First-principles data

Experimentally, Ca2Al2O5 (Ima2) has a density of 3.481 g/cm³ (X-ray density). We ran HSE06 on Ca₂Al₂O₅ (Fmmm, orthorhombic) and found that its lattice constant a is 7.447 Å, its lattice constant b is 7.643 Å, its lattice constant c is 14.40 Å, its density is 3.470 g/cm³, its mean distance to the nearest neighbour is 1.907 Å and its mean distance from Al to its 4 nearest neighbours is 1.834 Å.
We ran rVV10 on CH₃SiNO (Pnma, orthorhombic) and found that its volume is 12.2 Å³/atom.
When Cs₅F₄Cl (C2/m, monoclinic) is calculated with PET-MAD-S 1.6 (machine-learned potential) (remark: without LO-TO splitting), the top optical phonon is 204 cm-1.
When tetragonal PbTiO₃ (100) on a BiOI (001) substrate is calculated with r²SCAN+rVV10, the work of separation is 0.406 J/m², the shortest distance across is 3.16 Å and the interface dipole is 0.838 eV.
We ran r²SCAN+rVV10 on ordered Rb₀.₅Li₀.₅PbI₃ (R3, rhombohedral) and found that its electrons per atom (filled shells, Rb 4p) is 6.0, its band centre from the valence band top (filled shells, Rb 4p) is -10.13 eV, its electrons per atom (filled shells, Pb 6s) is 2.0, its band centre from the valence band top (filled shells, Pb 6s) is -7.10 eV, its electrons per atom (filled shells, Pb 6p) is 1.6 and its electrons per atom (filled shells, I 5p) is 5.4.
When NiCoAsO₆ (P3̄1c, trigonal) is calculated with r²SCAN+U, the electrons per atom (filled shells, As 4p) is 1.1, the band centre from the Fermi level (filled shells, As 4p) is -5.97 eV, the electrons per atom (filled shells, O 2p) is 4.9 and the band centre from the Fermi level (filled shells, O 2p) is -3.44 eV.
When ordered AlP₀.₂Sb₀.₈ (I4̄, tetragonal) is calculated with r2SCAN, the lowest optical phonon at the zone centre (negative if imaginary) is 88.72 cm⁻¹, the mean lattice thermal conductivity at 300 K is 33.94 W/(m K), the lattice thermal conductivity across the c axis at 300 K is 33.92 W/(m K), the lattice thermal conductivity along the c axis at 300 K is 33.98 W/(m K) and the mean lattice thermal conductivity at 300 K with a single isotope of each element is 34.71 W/(m K).
We ran r2SCAN on VNi2 (Cmcm) and found that its elastic constant (C44) is 127 GPa, its elastic constant (C55) is 141 GPa and its elastic constant (C66) is 125 GPa.
When RuNO₂F₆ (Cmmm, orthorhombic) (under an applied pressure of 6 GPa) is calculated with r²SCAN+D3(BJ), the lowest optical phonon at the zone centre (negative if imaginary) is -51.73 cm⁻¹.
When ordered PbZr₀.₅Ti₀.₅O₃ (P4mm, tetragonal) is calculated with r2SCAN, the mean linear thermal expansion at 300 K is 3.2 ppm/K, the fully quasi harmonic thermal expansion at 300 K is 3.7 ppm/K, the mean Gruneisen parameter at 300 K is 0.37, the thermal pressure at 300 K is 0.92 MPa/K, the zero point swelling is 0.31 % of volume and the volume at 300 K is 13.85 Å³/atom.
We ran optB88-vdW on Rb2LuGaCl6 (R-3) and found that its calculated band gap is 3.68 eV.
We ran r2SCAN on PrRhC₂ (Amm2, orthorhombic) and found that its states at the Fermi level per eV per atom of its element (Pr 5d) is 0.21, its states at the Fermi level per eV per atom of its element (Rh 4d) is 0.25 and its states at the Fermi level per eV per atom of its element (C 2p) is 0.089.